L21 AlCo<sub>2</sub>Ti
functional: r2SCAN meta-GGA
net moment per formula unit: 1.0 μB

CoFeMg (space group Imma)
functional: r2SCAN meta-GGA
net moment per formula unit: 4.2 μB

CuInLiNi (space group Pmmm)
functional: r2SCAN meta-GGA
total magnetic moment per formula unit: 0.00 μB

Ca2RuNbO6 (space group P4/mmm)
functional: DFT (PBE)
remark: another spin order may be lower
total spin moment: 1.14 μB per formula unit

Li<sub>7</sub>Pb<sub>5</sub>Pd<sub>6</sub> (space group P-62m)
functional: r2SCAN meta-GGA
net magnetic moment per f.u.: 0.00 μB

LaSe<sub>2</sub>Tl (space group R-3m)
functional: r2SCAN+rVV10
magnetic moment per formula unit: 0.00 μB

Nb<sub>9</sub>Ni<sub>11</sub>Sn<sub>11</sub> (space group C2)
functional: r2SCAN meta-GGA
total magnetic moment: 0.00 μB/formula unit

Hg2Sn17 (space group Fd-3m)
functional: r2SCAN+rVV10
total spin moment: 0.00 μB per formula unit

Ge<sub>2</sub>P<sub>2</sub>S<sub>6</sub> (space group P2<sub>1</sub>/c)
functional: r2SCAN+D4
net moment per formula unit: 0.00 μB

La11Cr4ThN20 (space group P4)
functional: r2SCAN meta-GGA
net magnetic moment: 0.00 μB per formula unit

BiHf (space group Cmcm)
functional: vdW-DF3-opt2
net magnetic moment: 0.00 μB/formula unit

YPt2In (space group P63/mmc)
functional: r2SCAN meta-GGA
magnetic moment per formula unit: 0.00 μB

Co<sub>5</sub>FeMnPt (space group Pmmm)
functional: SCAN
remark: another spin order may be lower
magnetic moment: 16.05 μB/formula unit

O<sub>6</sub>SiTi<sub>2</sub> (space group P1)
functional: r2SCAN meta-GGA
magnetic moment: 0.00 μB/formula unit

LuMoO<sub>3</sub> (space group Immm)
functional: r2SCAN meta-GGA
magnetic moment: 0.00 μB/formula unit

Fe2Ni (space group I4/mmm)
functional: DFT (PBE)
total magnetization: 5.61 μB per formula unit

K<sub>2</sub>SrTe<sub>4</sub>U (space group P2/m)
functional: r2SCAN+rVV10
magnetic moment: 2.0 μB/formula unit

μ-Fe<sub>7</sub>Nb<sub>6</sub> (space group R-3m)
functional: r2SCAN meta-GGA
remark: other calculations of this phase find no net moment
total magnetic moment: 14.57 μB/formula unit

Mg<sub>2</sub>N<sub>3</sub>Nb (space group Cmc2<sub>1</sub>)
functional: r2SCAN meta-GGA
magnetic moment: 0.00 μB per formula unit

Bi<sub>2</sub>SrTe<sub>4</sub> (space group R-3m)
functional: r2SCAN meta-GGA
total magnetic moment per formula unit: 0.00 μB

Pd<sub>5</sub>Pt<sub>4</sub> (space group I4/mmm)
functional: r2SCAN meta-GGA
total spin moment: 0.00 μB per formula unit

HfOS (space group P213)
functional: r2SCAN meta-GGA
net magnetic moment: 0.00 μB per formula unit

DyNiRu (space group Imma)
functional: BEEF-vdW
remark: another spin order may be lower
net magnetic moment: 4.78 μB per formula unit

Al<sub>3</sub>Fe<sub>2</sub>Y (space group P6/mmm)
functional: DFT (PBE)
remark: another spin order may be lower
net magnetic moment: 2.90 μB/formula unit

Cu<sub>3</sub>Ni<sub>5</sub> (space group Cmmm)
functional: r2SCAN meta-GGA
net magnetic moment per f.u.: 2.71 μB

Rb2CuCl4 (space group Cmce)
functional: revPBE+D3
remark: in its own antiferromagnetic order
magnetic moment per formula unit: 0.00 μB

BaMgPF (space group P4/nmm)
functional: PBE0
net magnetic moment per f.u.: 0.00 μB

Mn<sub>2</sub>Nb<sub>2</sub>O<sub>8</sub>V (space group C2/c)
functional: r2SCAN meta-GGA
net magnetic moment per f.u.: 0.00 μB

Re<sub>7</sub>W (space group Fm-3m)
functional: r2SCAN meta-GGA
net moment: 0.00 μB/formula unit

FeNiAu2 (space group P4mm)
functional: r2SCAN meta-GGA
magnetic moment: 3.9 μB per formula unit

GaNiZr<sub>4</sub> (space group I422)
functional: r2SCAN meta-GGA
total magnetic moment: 0.00 μB per formula unit

BiO<sub>5</sub>Y<sub>2</sub> (space group P-1)
functional: r2SCAN+rVV10
net magnetic moment: 0.00 μB/formula unit